DFT results

Calculations on Cs2Br2Cl3F (P3m1) with SCAN+rVV10 (remark: doubtful: it includes the strain energy of another functional's geometry) yield an energy of mixing from CsBrF2 and CsBrCl2 in the P63/mmc structure of 13.77 meV/atom.